Calculated properties

Within LDA, PbSnCTe in R3m is found to have a volume of the conventional unit cell (hexagonal axes) of 341.0 Å³, a number of atoms in the cell of 12 and a volume per atom of 28.41 Å³.

C15 YbPt₂ was studied in PBEsol, where its unit cell volume (Z = 8) equals 425.2 Å³.

Mg₅(BO₃)₂I₄ in P2 was studied in PBE, where its unit cell volume (17 atoms) equals 440.3 Å³.

GaAl₃Sb₃As in Pmm2 was studied in HSE06, where its unit cell volume equals 220.9 Å³ and its number of formula units Z equals 1.

Within r2SCAN+rVV10, Rb₂NiPt₂Se₄ in Fmmm is found to have a unit-cell volume (Z = 4) of 938.2 Å³.

Within EAM (force field), CoCu₂ in Fm-3m is found to have a volume of the conventional unit cell of 170.5 Å³ and a number of atoms in the cell of 12.

Within r2SCAN, Ba2OsH6 in Fm-3m is found to have a unit cell volume of 522.7 Å³, a number of atoms in the cell of 36 and a volume per atom of 14.52 Å³.

Ca₂(OH)₄·3H₂O in C2 was studied in r2SCAN+D3, where its unit-cell volume (38 atoms) equals 341.6 Å³ and its volume per atom equals 8.990 Å³.